| crystal | symmetry | theory | remark | electronic mean free path at T = 300 K [nm] |
|---|---|---|---|---|
| MoPdZn2 | No. 123 | PBEsol | doubtful | 6.535 |